DFT results

Crystal & Space group & Functional & Heat of formation [eV/atom] \\
\hline
rhombohedral potassium lutetium sulfide & R-3m & DFT (r2SCAN) & -2.1 \\